Task: estimate the N12 result for SnZnCu$_2$S$_2$Te$_2$ (space group Fmm2).
Answer: unit-cell volume 756.6 Å³, number of atoms in the cell 32 and volume per atom 23.64 Å³

Q: What does rSCAN give for hcp Al (space group P63/mmc)?
A: The unit-cell volume is 32.10 Å³ and the number of atoms in the cell is 2.

Task: estimate the DFT (PBEsol) result for ordered ScMg$_{0.5}$Zn$_{0.5}$ (space group P4/mmm).
Answer: unit-cell volume 81.63 Å³ and number of atoms in the cell 4

Task: estimate the RPBE+D3 result for ordered Mg$_{0.75}$Zn$_{0.25}$O (space group P4/mmm).
Answer: unit-cell volume (8 atoms) 77.99 Å³

Task: estimate the DFT (PBE) result for ordered CoPdSi$_{1.5}$Ge$_{0.5}$ (space group Pm).
Answer: unit-cell volume 110.1 Å³ and number of atoms in the cell 8

Task: estimate the GFN1-xTB (tight binding) result for CaF2-type CoSi$_2$.
Answer: unit-cell volume 164.2 Å³ and number of atoms in the cell 12

Task: estimate the DFT (PBEsol) result for HfPdCu (space group I4mm).
Answer: unit-cell volume 93.75 Å³, number of atoms in the cell 6 and volume per atom 15.62 Å³

Q: What does DFT (PBEsol) give for ordered Ba$_{0.5}$Sr$_{0.5}$Co$_2$C$_2$ (space group I422)?
A: The unit-cell volume (20 atoms) is 325.1 Å³ and the volume per atom is 16.26 Å³.

Q: What does r2SCAN+D3(BJ) give for trigonal Se (space group P3$_2$21)?
A: The unit-cell volume (3 atoms) is 81.03 Å³ and the volume per atom is 27.01 Å³.

Task: estimate the PET-MAD-S 1.6 (machine-learned potential) result for HfZrTa4Mo2C6 (space group Pm).
Answer: unit-cell volume (14 atoms) 173.1 Å³

Q: What does MACE-MPA-0 (machine-learned potential) give for PtZn$_2$O$_4$ (space group Cmmm)?
A: The unit-cell volume (14 atoms) is 167.0 Å³.

Task: estimate the BEEF-vdW result for Ru$_7$Al (space group P2/m).
Answer: unit-cell volume 112.3 Å³ and number of formula units Z 1

Q: What does PET-OMat-S (machine-learned potential) give for Co$_7$Ti (space group Fm$\bar{3}$m)?
A: The unit-cell volume (32 atoms) is 359.9 Å³.

Q: What does r2SCAN+rVV10 give for Ca4Tl3F2 (space group I4/mmm)?
A: The unit-cell volume is 421.7 Å³ and the number of atoms in the cell is 18.

Task: estimate the SCAN result for α-GeTe (space group R3m).
Answer: unit-cell volume (hexagonal axes) 158.7 Å³ and number of atoms in the cell 6

Task: estimate the PET-MAD-S 1.6 (machine-learned potential) result for matlockite-type BaFI (space group P4/nmm).
Answer: unit-cell volume (6 atoms) 175.5 Å³

Q: What does DFT (PBEsol) give for NbTiC (space group R$\bar{3}$m)?
A: The unit-cell volume (hexagonal axes, 18 atoms) is 240.7 Å³.

Task: estimate the MACE-MPA-0+D3(BJ) (machine-learned potential) result for WS$_2$ (space group P6$_3$/mmc).
Answer: unit-cell volume (Z = 2) 107.6 Å³

Task: estimate the rev-vdW-DF2 result for Rb7I5 (space group R3m).
Answer: unit-cell volume (hexagonal axes, Z = 3) 2357 Å³ and volume per atom 65.46 Å³

Task: estimate the r2SCAN+rVV10 result for SnP2S7 (space group P2/c).
Answer: unit-cell volume (20 atoms) 538.4 Å³

Task: estimate the r2SCAN+SOC result for IrZrSi (space group P$\bar{6}$2m).
Answer: unit-cell volume 149.3 Å³ and number of formula units Z 3

Task: estimate the DFT (r2SCAN) result for AlCaBaO$_3$Cl (space group P4/nmm).
Answer: unit-cell volume 212.0 Å³ and number of formula units Z 2

Task: estimate the DFT (LDA) result for BaS$_2$ (space group C2/c).
Answer: unit-cell volume (Z = 4) 327.5 Å³

Q: What does DFT (r2SCAN) give for Hf$_2$Te (space group I4/mmm)?
A: The unit-cell volume (6 atoms) is 130.7 Å³.

Task: estimate the HSE06+D3(BJ) result for MnLaAs (space group P4/nmm) (remark: doubtful).
Answer: unit-cell volume 129.3 Å³ and number of atoms in the cell 6

Q: What does r2SCAN+rVV10 give for beta-As2Te3 (space group R-3m)?
A: The unit-cell volume (hexagonal axes) is 425.1 Å³ and the number of formula units Z is 3.

Q: What does DFT (PBEsol) give for HgZn$_3$Se$_4$ (space group Pm)?
A: The unit-cell volume is 191.4 Å³ and the number of formula units Z is 1.

Q: What does DFT (PBEsol) give for AlPd$_2$Hf (space group I4/mmm)?
A: The unit-cell volume (8 atoms) is 127.9 Å³.

Q: What does DFT (PBE) give for Hf$_3$Na$_2$Cl$_8$ (space group R$\bar{3}$m)?
A: The unit-cell volume (hexagonal axes, 39 atoms) is 884.7 Å³ and the volume per atom is 22.69 Å³.

Task: estimate the DFT (PBE) result for Zr2GeSiO8 (space group I-4).
Answer: unit-cell volume 250.1 Å³, number of formula units Z 2 and volume per atom 10.42 Å³

Task: estimate the DFT (PBEsol) result for V$_2$ZnSe$_4$ (space group C2/m).
Answer: unit-cell volume (Z = 2) 249.0 Å³

Q: What does r2SCAN+rVV10 give for LiMoO$_6$As (space group Pna2$_1$)?
A: The unit-cell volume is 484.6 Å³ and the number of formula units Z is 4.